CaNiAgGe (P4/nmm, tetragonal) | DFT-r2SCAN | hyperbolic bandwidth: 0.00 eV | mean imaginary dielectric constant ε₂ due to interband transitions at wavelengths of 800 to 2500 nm: 28
Nb7Au (P4/mmm, tetragonal) | DFT-r2SCAN | hyperbolic bandwidth: 0.00 eV | mean imaginary dielectric constant ε₂ due to interband transitions at wavelengths of 800 to 2500 nm: 59
CaIn (Cmmm) | DFT-r2SCAN | hyperbolic bandwidth: 0.11 eV | mean imaginary dielectric constant ε₂ due to interband transitions at wavelengths of 800 to 2500 nm: 26
Sc3CSe2 (C2/m) | DFT-r2SCAN | hyperbolic bandwidth: 0.28 eV | mean imaginary dielectric constant ε₂ due to interband transitions at wavelengths of 800 to 2500 nm: 1.4
Ca2Ag3Zn (Fmmm, orthorhombic) | DFT-r2SCAN | hyperbolic bandwidth: 0.00 eV | mean imaginary dielectric constant ε₂ due to interband transitions at wavelengths of 800 to 2500 nm: 17
LaRh3Bi (Imma, orthorhombic) | DFT-r2SCAN | hyperbolic bandwidth: 0.00 eV | mean imaginary dielectric constant ε₂ due to interband transitions at wavelengths of 800 to 2500 nm: 46
Ca3LaY2Te6 (C2/m, monoclinic) | r2SCAN+rVV10 | hyperbolic bandwidth: 0.00 eV | mean imaginary dielectric constant ε₂ due to interband transitions at wavelengths of 800 to 2500 nm: 2.9
Ca2Ag4Ga3Al (P-4m2, tetragonal) | DFT-r2SCAN | hyperbolic bandwidth: 0.00 eV | mean imaginary dielectric constant ε₂ due to interband transitions at wavelengths of 800 to 2500 nm: 28